Computed values

When Ba2GaSnAs (P21/m) is calculated with HSE06 + SOC, the Seebeck coefficient S of the undoped material at 300 K is 127 uV/K, the Seebeck coefficient S of the undoped material at 600 K is 70 uV/K and the Seebeck coefficient S of the undoped material at 900 K is 46 uV/K.